| Formula | Space group | Functional | Result |
|---|---|---|---|
| RbBiCuCl6 | No. 5 | r2SCAN+U+rVV10 | site moments (Cu) 0.61 μB |
| Tl3TiCl6 | No. 14 | r2SCAN+U+rVV10 | site moments (Ti) 0.83 μB |
| VNiIr2 | No. 166 | r2SCAN | site moments (Ni) 0.28 μB |
| Co12Ni17 | No. 217 | r2SCAN | site moments (Co) 2.00 μB |